First-principles data

compound	space group	case	functional	V/N [A^3/atom]
WMn2B2C	Cmmm, orthorhombic	-	r2SCAN meta-GGA	9.1
SrMgZnGa2	I-4m2, tetragonal	under 2 GPa	HISS	21.4